| compound | symmetry | theory | result |
|---|---|---|---|
| GaAl2N3 | I-4m2 | PBEsol | unit cell volume (Z = 2) 129.3 Å³ |
| Pd2PtCo | Pmmm | MACE-MPA-0 (machine-learned potential) | unit-cell volume 58.13 Å³; number of formula units Z 1 |
| In4Sb3P | P-43m | PET-MAD-S 1.6 (machine-learned potential) | volume of the conventional unit cell 259.6 Å³; number of formula units Z 1 |
| HgZnV6N | I4/mmm | SevenNet-0 (machine-learned potential) | unit cell volume 481.9 Å³; number of formula units Z 4 |
| Cu3V | Pm-3m | SOGGA | unit cell volume 48.90 Å³; number of formula units Z 1; volume per atom 12.23 Å³ |
| Ga8Ti | I4/mmm | PBE | cell volume (18 atoms) 317.4 Å³; volume per atom 17.63 Å³ |
| MnY3O6 | C2/m | r²SCAN+U | unit-cell volume 1072 Å³; number of atoms in the cell 80; volume per atom 13.40 Å³ |
| OsCa2O6 | P-3 | SevenNet-l3i5+D3(BJ) (machine-learned potential) | unit cell volume (Z = 1) 109.3 Å³; volume per atom 12.14 Å³ |
| BeO | F-43m | PBEsol | unit cell volume 55.02 Å³; number of formula units Z 4; volume per atom 6.877 Å³ |
| KGd(CO3)2 | R-3 | r2SCAN | cell volume (hexagonal axes, Z = 3) 432.3 Å³ |
| ZnSiPSb | I212121 | r2SCAN | unit cell volume (Z = 4) 366.6 Å³ |
| Sc3Ti3FeBiSb | P-62c | r2SCAN | unit-cell volume 370.0 Å³; number of formula units Z 2 |
| Rb2Se5 | C2/m | HSE06 | conventional cell volume (Z = 2) 452.3 Å³ |
| TiHf4S6Se4 | P3m1 | PET-OMat-S+D3(BJ) (machine-learned potential) | unit cell volume 329.5 Å³; number of atoms in the cell 15; volume per atom 21.96 Å³ |
| willemite-II silicon nitride | - | PW91 | cell volume (28 atoms) 272.8 Å³; volume per atom 9.744 Å³ |
| Sc3GeB | Pm-3m | r2SCAN | cell volume (Z = 1) 95.00 Å³; volume per atom 19.00 Å³ |
| MgZnSiO4 | Cmc21 | SevenNet-0+D3(BJ) (machine-learned potential) | volume of the conventional unit cell 248.2 Å³; number of formula units Z 4 |
| DyAlO3 (dysprosium aluminate) | Pnma | r2SCAN | unit cell volume 202.8 Å³; number of formula units Z 4 |
| zircon-type BTaO4 | - | r2SCAN | cell volume 212.3 Å³; number of atoms in the cell 24 |
| Ga4CdAs4S | R3m | r2SCAN | volume of the unit cell (hexagonal axes, 30 atoms) 697.5 Å³; volume per atom 23.25 Å³ |
| rock salt lanthanum nitride | - | MACE-MPA-0 (machine-learned potential) | unit cell volume (Z = 4) 149.0 Å³ |
| Cs4In4PoTe3 | I4mm | PBEsol | unit cell volume 1009 Å³; number of formula units Z 2; volume per atom 42.03 Å³ |
| Ta4C2Se2TeS | Cm | r²SCAN+D3(BJ) | unit-cell volume (20 atoms) 352.6 Å³; volume per atom 17.63 Å³ |
| Ge3C | R3m | GFN1-xTB (tight binding) | cell volume V (hexagonal axes) 223.3 Å³; number of atoms in the cell 12 |